| crystal | symmetry | case | method | remark | ΔH_f (E_F = E_VBM + E_g/2) [eV] |
|---|---|---|---|---|---|
| Bi3Ga5O12 | Ia-3d, no. 230 | gallium on the bismuth site (Ga_{Bi}), in the growth that favours it most | r²SCAN with HSE06 band edges | further charges may be stable | 1.78 |